Simulation summary

With HSEsol, we obtain for Na4InBr5 in I4/m a conventional cell volume of 560.2 Å³, a number of atoms in the cell of 20 and a volume per atom of 28.01 Å³.
With r²SCAN, we obtain for A15 Nb3Sn in Pm-3n a conventional cell volume of 149.3 Å³ and a number of formula units Z of 2.